Computed values

Compound & Space group & Case & Method & Remark & Result \\
\hline
V$_{4}$Mo$_{2}$Al$_{3}$C$_{3}$ & C2/c, No. 15 & - & DFT-r2SCAN & - & convex hull distance ΔE$_{hull}$ 68 meV atom⁻¹; cohesive energy (E$_{coh}$) 5.76 eV atom⁻¹; density of states at the Fermi energy 0.46 per eV per atom; γ$_{band}$ 13.0 mJ/(mol K²); crystal density 5.77 g/cc \\
Ag$_{5}$Al$_{2}$ & Immm, No. 71 & - & DFT-r2SCAN & - & convex hull distance ΔE$_{hull}$ 53 meV atom⁻¹; cohesive energy (E$_{coh}$) 3.08 eV atom⁻¹; density of states at the Fermi energy 0.28 per eV per atom; γ$_{band}$ 4.55 mJ/(mol K²); crystal density 8.44 g/cc \\
RbSn$_{4}$S$_{8}$ & C2/m, No. 12 & - & r²SCAN+rVV10 & - & convex hull distance ΔE$_{hull}$ 24 meV atom⁻¹; cohesive energy (E$_{coh}$) 3.67 eV atom⁻¹; density of states at the Fermi energy 0.23 per eV per atom; γ$_{band}$ 7.2 mJ/(mol K²); crystal density 3.51 g/cc; SOC-corrected formation energy -0.636 eV atom⁻¹ \\
Sc$_{2}$GeO$_{5}$ & C2/c, No. 15 & - & DFT-r2SCAN & - & entropy of lattice vibrations at 50 K 4.8 J/(mol K); entropy of lattice vibrations at 100 K 24.8 J/(mol K); entropy of lattice vibrations at 200 K 80.8 J/(mol K); entropy of lattice vibrations at 298 K 132.8 J/(mol K); entropy of lattice vibrations at 600 K 248.8 J/(mol K); entropy of lattice vibrations at 1000 K 345.6 J/(mol K) \\
ErNi2ScO5 & P-1 & - & PET-OMat, harmonic, on a structure that the potential relaxed and DFT didn't & - & ω$_{upper}$/ω$_{lower}$ of the lowest phonon gap (MLIP, 1 if none) 1; E$_{ZP}$ (ML potential) 58.6 meV atom⁻¹; vibrational entropy at 298 K from a machine-learning potential 185.4 J/(mol K) \\
V$_{4}$Mo$_{3}$Ru & P4/mmm, No. 123 & - & DFT-r2SCAN & - & convex hull distance ΔE$_{hull}$ 0.0 meV atom⁻¹; cohesive energy (E$_{coh}$) 5.47 eV atom⁻¹; density of states at the Fermi energy 0.51 per eV per atom; γ$_{band}$ 9.52 mJ/(mol K²); crystal density 8.77 g/cc \\
Ga$_{4}$B$_{6}$O$_{15}$ & R3, No. 146 & - & DFT-r2SCAN & - & entropy of lattice vibrations at 50 K 12 J/(mol K); entropy of lattice vibrations at 100 K 60 J/(mol K); entropy of lattice vibrations at 200 K 192 J/(mol K); entropy of lattice vibrations at 298 K 318 J/(mol K); entropy of lattice vibrations at 600 K 628 J/(mol K); entropy of lattice vibrations at 1000 K 907 J/(mol K) \\
Sr3Pd4In4 & Immm & - & DFT-r2SCAN & - & convex hull distance ΔE$_{hull}$ 13 meV atom⁻¹; cohesive energy (E$_{coh}$) 3.56 eV atom⁻¹; density of states at the Fermi energy 0.42 per eV per atom; γ$_{band}$ 11.0 mJ/(mol K²); crystal density 7.24 g/cc \\
Fr2NaCdF6 & Fm-3m & - & DFT-r2SCAN & - & convex hull distance ΔE$_{hull}$ 9 meV atom⁻¹; density of states at the Fermi energy 0.67 per eV per atom; γ$_{band}$ 15.7 mJ/(mol K²); crystal density 6.25 g/cc; SOC-corrected formation energy -2.523 eV atom⁻¹ \\
RuTiAl & I4mm, No. 107 & +6.75% shear, axes [110] and [001] & PBEsol+DMFT & - & Sommerfeld constant 15.666 mJ/(mol K²) \\
PdCo$_{4}$ & C2/m, No. 12 & - & PBEsol+DMFT & - & Sommerfeld constant 112.20 mJ/(mol K²) \\
V2Ni3Pd3 & Fmmm & - & PBEsol+DMFT & - & Sommerfeld constant 119.68 mJ/(mol K²) \\
CaCuGa$_{2}$ & R$\bar{3}$m, No. 166 & - & DFT-r2SCAN & - & convex hull distance ΔE$_{hull}$ 62 meV atom⁻¹; cohesive energy (E$_{coh}$) 3.30 eV atom⁻¹; density of states at the Fermi energy 0.36 per eV per atom; γ$_{band}$ 3.40 mJ/(mol K²); crystal density 5.06 g/cc \\
Co$_{3}$PtSi$_{8}$ & Pm$\bar{3}$m, No. 221 & - & DFT-r2SCAN & - & mean coefficient of linear thermal expansion at T = 300 K 8.027 ×10⁻⁶ K⁻¹; overall Grueneisen parameter (T = 300 K) 1.749; Cp (300 K) 259.6 J/(mol K); S(298.15 K) 258.1 J/(mol K) \\
La$_{2}$Rh$_{2}$Sn & Immm, No. 71 & - & DFT-r2SCAN & - & convex hull distance ΔE$_{hull}$ 36 meV atom⁻¹; cohesive energy (E$_{coh}$) 5.25 eV atom⁻¹; density of states at the Fermi energy 0.82 per eV per atom; γ$_{band}$ 9.65 mJ/(mol K²); crystal density 8.52 g/cc; SOC-corrected formation energy -0.850 eV atom⁻¹ \\
a-Ir$_{21}$Si$_{14}$Ta$_{65}$ & - & - & DFT-r2SCAN & a learned potential made the glass & DOS at E$_{F}$ 0.63 per eV per atom; bare Sommerfeld coefficient 1.8 ×10⁻⁴ k_B/K per atom \\